Calculated properties

Task: estimate the HSE06 with spin–orbit coupling result for hole transport in AgSc(SeO4)2 in C2/m, monoclinic (remark: The holes are so heavy that they may hop rather than move in bands, which the calculation assumes).
Answer: peak thermoelectric power factor per relaxation time at 300 K 9.3 ×10¹⁰ W/(m K² s), peak thermoelectric power factor per relaxation time at 600 K 8.6 ×10¹⁰ W/(m K² s) and peak thermoelectric power factor per relaxation time at 900 K 7.0 ×10¹⁰ W/(m K² s)

Q: What does r²SCAN shifted to the HSE06 gap give for Ba2CuWO6 in I4/mmm, tetragonal?
A: The static index of refraction (electronic only) is 2.14, the electronic dielectric constant is 4.57, the refractive index n (λ = 589 nm) is 2.20, the optical anisotropy Δn in the long-wavelength limit is 0.171, the birefringence (λ = 589 nm) is 0.215 and the Abbe value is 23.

Q: What does dielectric-dependent PBE0 give for amorphous Hf0.7Ta0.3O2.15 on monolayer MoSe2 (remark: a learned potential made the glass; this method failed its lab check)?
A: The calculated insulator band gap is 5.763 eV.

Q: What does r²SCAN+U give for V4O7F5 in P1, triclinic?
A: The shortest V–O distance is 1.62 Å and the shortest V–F distance is 1.84 Å.

Q: What does r2SCAN give for C26H16N8O4 in P-1, triclinic?
A: The r²SCAN energy gap without spin-orbit interaction is 1.59 eV.

Task: estimate the r2SCAN result for Y6Pt13Al4 in Im-3m.
Answer: mean on-site interatomic force constant (IFC) for Y 107 N/m, mean on-site interatomic force constant (IFC) for Pt 159 N/m and mean on-site interatomic force constant (IFC) for Al 140 N/m

Task: estimate the PBEsol result for AuGa2PSe2 in I-4m2, tetragonal.
Answer: ΔEf -0.30 eV per atom

Task: estimate the r2SCAN result for Mg3Pb4S7 in R-3m, rhombohedral (+2.25% uniaxial strain along [0001]).
Answer: lowest ω_opt(Γ) (< 0 if imaginary) 29.34 1/cm

Task: estimate the r²SCAN+rVV10 result for Cs3TaTe4 in I-43m, cubic.
Answer: shortest Ta–Te distance 2.62 Å and shortest Cs–Te distance 3.71 Å

Q: What does r2SCAN give for SrCoNi2 in R-3m?
A: The total magnetic moment per atom is 0.00 μ_B/atom.

Q: What does HSE12 give for copper niobate (CuNb2O6) in P42/mnm, tetragonal?
A: The total magnetic moment per atom is 0.11 μ_B/atom.

Task: estimate the r2SCAN result for V4Ru5Ir in C2/m, monoclinic.
Answer: unscreened free-electron (Drude) plasma energy 3.29 eV, lowest bare plasma energy over all polarisations 2.33 eV, energy of the lowest plasmon mode 10.82 eV, solar absorptance αs (opaque) 34 %, light transmittance τv of a 10 nm layer 7 % and width of the hyperbolic frequency range 0.00 eV

Q: What does PBEsol give for RbNaCdF6 in P312 (remark: doubtful: a missing or small moment may come from starting with too little spin, or none)?
A: The lowest ω_opt(Γ) (< 0 if imaginary) is 43.41 1/cm.

Q: What does r²SCAN shifted to the HSE06 gap give for Rb5Tl3O in Cmcm?
A: The index of refraction for a-polarized light (589 nm) is 3.17, the RI at 589 nm (along b) is 1.67 and the refractive index at 589 nm for light polarized along c is 2.22.

Task: estimate the r²SCAN+U result for AlVWO6 in P-31c, trigonal.
Answer: mean V spin magnetic moment including the spin polarization it induces 2 μB

Q: What does HSE06 with spin–orbit coupling give for electron carriers in zirconium tungstate (ZrW2O8) in P-3m1, trigonal?
A: The maximum power factor per unit relaxation time (PF/τ) for Seebeck magnitudes ≥ 100 μV/K at 300 K is 8.5 ×10¹⁰ W/(m K² s).

Q: What does r2SCAN give for CrMn2GaC in P4/mmm, tetragonal?
A: The ρ × λ (worst axis) is 23.7 ×10⁻¹⁶ Ω m².

Task: estimate the optPBE-vdW result for MnNi2 in Cm, monoclinic.
Answer: average volume per atom 11.5 Å³ per atom

Q: What does r²SCAN with HSE06 band edges give for a potassium-on-magnesium antisite defect in perovskite potassium magnesium trifluoride (remark: further charges may be stable)?
A: The unpaired electron count at charge 0 is 1 and the unpaired electron count at charge -1 is 0.00.

Q: What does LDA give for a neutral Al vacancy (site 7 of 7) in InAl7P5As3 in Cm (32-atom cell) (remark: doubtful: the cell, or its vacuum, may be too small for this result)?
A: The largest atomic spin magnetic moment is 0.349 μB.

Q: What does r2SCAN give for Ti2Al3 in P4/m, tetragonal?
A: The DOS at the Fermi level is 0.59 per eV per atom.

Task: estimate the r²SCAN with HSE06 band edges result for hydrogen in an interstitial position in Ca3In2Si3O12 garnet.
Answer: (+/−) CTL above the VBM 3.99 eV and (+/−) CTL below the CBM 1.68 eV

Q: What does r²SCAN+rVV10 with HSE06 band edges give for hydrogen in an interstitial position in AgZnGaTe3 in Cm, monoclinic?
A: The (+/−) CTL above the VBM is 0.49 eV and the (+/−) CTL below the CBM is 0.48 eV.

Q: What does r2SCAN give for the AgZn2GaSe4 (001) surface in Pm, monoclinic (top layer ZnSe, then ZnSe and GaSe)?
A: The E_vac − EF is 3.94 eV.